{"formula": "Fe5 W1", "sg": "#216", "xc": "r²SCAN", "formation energy [eV atom⁻¹]": 0.17}